Computed values

PBE+D3(BJ) predicts that a sheet of In5GaTe2Se4 (Cm) (2 layers) has a cleavage energy of 0.3 J m⁻².